DFT results

Zr8GeSi7 (P-1) / r²SCAN, quasi-harmonic to first order / mean linear thermal expansion from 300 to 1000 K by r2SCAN 8.37 10⁻⁶/K / thermal pressure coefficient at 300 K by r2SCAN 3.30 MPa/K / thermal expansion along a at 300 K by r2SCAN 7.8 10⁻⁶/K / thermal expansion along b at 300 K by r2SCAN 7.8 10⁻⁶/K / thermal expansion along c at 300 K by r2SCAN 7.4 10⁻⁶/K